First-principles data

## orthorhombic SiC (Ima2)
HSE06 results
conventional cell volume (152 atoms): 1575 Å³